Simulation summary

compound & space group & theory & result \\
\hline
Zr$_2$N$_2$Se & Immm, orthorhombic & r2SCAN & electron mass (along b) 0.34 m_e; electron mass (along a) 0.36 m_e \\
Au$_2$K$_3$RbSb$_2$ & Pm, monoclinic & r2SCAN+rVV10 & electron mass (along b) 0.19 m_e; electron mass (at 20° from c) 0.65 m_e; electron mass (at 20° from the normal to the bc plane) 0.75 m_e \\
BiNaCs$_2$ & P6$_3$/mmc, hexagonal & r2SCAN+rVV10 & electron mass (in the ab plane) 0.14 m_e; electron mass (along c) 0.21 m_e \\
NaCHN$_4$·H$_2$O & Pmma, orthorhombic & r2SCAN+rVV10 & electron mass (along a) 1.6 m_e; electron mass (along c) 2.1 m_e; electron mass (along b) 9.2 m_e \\